First-principles data

perovskite SrHfS3 (Pnma), at 600 K by r2SCAN meta-GGA => third-order force as a percentage of the second-order force for classical thermal displacements 25, four-phonon share of heat-carrying phonon scattering in per cent 15, percentage contribution of tunneling to thermal conductivity 27